Computed values

| Formula | Symmetry | Theory | Highest phonon energy [meV] |
|---|---|---|---|
| ZrSnTe | P4/nmm | PBEsol+SOC | 27 |
| Sc4As2PS | P2/m | r2SCAN | 41 |
| orthorhombic Ba4PdZn3 | Pmm2 | r2SCAN | 17 |
| orthorhombic Mg6SrZn6 | Immm | r2SCAN | 37 |